First-principles data

Task: estimate the r2SCAN with hybrid band edges result for amorphous Be0.9Hf0.1O1.1 on Si (remark: a learned potential made the glass; this method failed its lab check).
Answer: conduction band discontinuity ΔEc (positive if higher in the insulator) 2.727 eV and valence band discontinuity ΔEv (positive if higher in the semiconductor) 3.819 eV

Q: What does r2SCAN+rVV10 give for HgF2 (110) (Fm-3m) on top of BaSrTi2O6 (100) (I4mm) [perovskite (110)]?
A: The work of separation (WoS) is 1.83 J m-2 and the shortest nearest-neighbor distance across the interface is 1.98 Å.

Task: estimate the DFT (r2SCAN) result for TiCu5Zn6 in Immm, No. 71.
Answer: formation energy per atom -0.10 eV atom⁻¹

Q: What does DFT (PBEsol) give for Rh3Cu2In in P4/mmm, No. 123?
A: The electronic DOS in a window of about ±0.2 eV centered on the Fermi energy is 1.190 states/eV per atom, the spin polarization near the Fermi level is -20.71 %, the polycrystalline shear modulus in the Voigt-Reuss-Hill approximation is 67.03 GPa, the E_VRH is 181.0 GPa, the elastic stiffness coefficient c11 is 230.6 GPa and the elastic stiffness coefficient c12 is 189.1 GPa.

Q: What does DFT (r2SCAN) give for Cs2PdAuO4 in Amm2, No. 38?
A: The effective mass of holes in the a direction is 0.54 mₑ, the b-axis hole effective mass is 13 mₑ and the effective hole mass along the crystallographic c axis is 20 mₑ.

Q: What does DFT (PBEsol) give for HfTa2VO8 in C222, No. 21?
A: The electronic DOS in a window of about ±0.4 eV centered on the Fermi energy is 0.364 states/eV per atom, the spin polarization near the Fermi level is 82.63 % and the largest local magnetic moment (spin contribution) is 2.174 μB.

Task: estimate the DFT (r2SCAN) result for CaCo4Sn6 in I-42m, No. 121.
Answer: Co–Sn nearest-neighbor distance 2.49 Å and Ca–Sn nearest-neighbor distance 3.20 Å

Task: estimate the DFT (r2SCAN) result for LaNi4Ge2 in I4/mcm, No. 140.
Answer: volume 14.6 A^3/atom

Task: estimate the r2SCAN+rVV10 result for a (111) slab of ZrSnO4 in P2/c, No. 13.
Answer: VBM depth below vacuum 7.22 eV

Task: estimate the r2SCAN+rVV10 result for a (011) slab of V2O5 in Pnma, No. 62 (outermost layer O, subsurface V, from the bulk band edges).
Answer: CBM depth below vacuum 6.43 eV
In the lab, V2O5 (Pmmn) shows a surface electron affinity of 6.46 eV.

Q: What does r2SCAN+rVV10 give for Y3AsTe2 in Immm?
A: The volume-normalized absorption cross section of a small nanosphere in water (400–700 nm) is 12 μm²/μm³ and the volume-normalized absorption cross section of a small nanosphere in water (700–1350 nm) is 20 μm²/μm³.

Q: What does HSE06 + spin-orbit coupling give for Si0.75Ge0.25/Si on Si0.90625Ge0.09375(110)?
A: The conduction band discontinuity ΔEc (positive if higher in the second layer) is -0.0950 eV, the valence band discontinuity ΔEv (positive if higher in the first layer) is 0.233 eV, the computed bandgap of the first layer is 0.960 eV and the computed bandgap of the second layer is 1.10 eV.
Experiment gives the interface of Si with Si0.75Ge0.25 a conduction band offset of 20 meV, or 0.02 eV (Si0.75Ge0.25's edge is the higher, film, SiGe compressively strained on unstrained Si, type II, heavily doped, uncertainty at least 60 meV, X-ray photoelectron spectroscopy). Experiment gives the interface of Si0.75Ge0.25 with Si a valence band offset of 0.13 eV (Si0.75Ge0.25's edge is the higher).

Q: What does DFT (r2SCAN) give for HfTiNi2Si2 in R3m, No. 160?
A: The hole effective mass (harmonic mean over directions) is 0.825 mₑ.

Task: estimate the DFT (r2SCAN) result for Ba2CuN2 in I4/mmm, No. 139.
Answer: bulk modulus B0 64 GPa

Q: What does r2SCAN shifted to the HSE06 gap give for tetragonal BaO2?
A: The refractive index in the long-wavelength limit is 1.81, the electronic part of the relative permittivity (εel) is 3.29, the real refractive index (589 nm) is 1.84, the long-wavelength birefringence is 0.135, the birefringence Δn at 589 nm is 0.138 and the Abbe value is 49.
As measured, BaO2 (I4/mmm) has a refractive index of 1.85 (at 589 nm, greatest principal value).

Task: estimate the DFT (r2SCAN) result for U4Al7Si5 in I4/mmm, No. 139.
Answer: unscreened Drude plasma energy 2.24 eV, lowest of the three principal unscreened plasma energies 2.18 eV, first (lowest) plasmon energy 16.68 eV, −ε1/ε2 at 633 nm 0.16, solar absorptivity of the opaque material 38 % and visible light transmission (VLT) through a 10 nm film 22 %

Q: What does r2SCAN+rVV10 give for AgI in F-43m?
A: The B/G is 7.91, the P-wave velocity VP is 2.58 km s⁻¹, the transverse acoustic velocity is 0.85 km s⁻¹, the Debye-averaged speed of sound is 0.97 km s⁻¹, the Debye temperature is 88 K and the minimum lattice thermal conductivity is 0.22 W/(m·K).
Measurements on it find a longitudinal speed of sound of 2.28 km/s (B3, polycrystal), a transverse speed of sound of 0.86 km/s (B3, polycrystal) and a Debye temperature of 130 K (zinc-blende, approximate rounded value, literature scatter up to 20%).

Task: estimate the vdW-DF-cx result for a thin film exposing the (100) face of Pt5Ag6 (about 9 Å thick ({211} on the underlying cubic axes), with Au for the outermost Pt).
Answer: electronic DOS in a window of about ±0.2 eV centered on the Fermi energy 0.416 states/eV per atom

Q: What does r2SCAN+rVV10 give for a (130) slab of LaSc2Te4 in Cmcm, No. 63?
A: The work function is 3.40 eV.

Task: estimate the DFT (r2SCAN) result for Ni3IrZn4 in Pmmm, No. 47.
Answer: Ni-3d N(EF) per eV per Ni atom 0.35, Ir-5d N(EF) per eV per Ir atom 0.28 and Zn-3d N(EF) per eV per Zn atom 0.012

Task: estimate the r2SCAN+rVV10 result for LaNi2 (111) (Fd-3m) on top of PdCu3 (111) (Pm-3m).
Answer: work of separation (WoS) 2.89 J m-2, shortest nearest-neighbor distance across the interface 2.51 Å and contact potential difference V_CPD -1.52 eV

Task: estimate the HSEsol result for Zn30OTe24S5 in C2, No. 5.
Answer: volume 25.6 A^3/atom

Q: What does DFT (PBEsol) give for La_Y (next to 4 Pt and 8 Si) in Y2PtSi3 in Fmmm, No. 69 (1 in 8)?
A: The electronic DOS in a window of about ±0.4 eV centered on the Fermi energy is 0.368 states/eV per atom.

Task: estimate the r2SCAN+U result for dwornikite (NiSO4·H2O).
Answer: antiferromagnetic transition temperature 8.0 K, mean-field transition temperature TMF 13 K, Curie-Weiss temperature θCW -9.9 K, spin-wave bandwidth 3.7 meV, maximum spin-wave velocity 1.5 km s⁻¹ and smallest spin wave velocity 0.64 km s⁻¹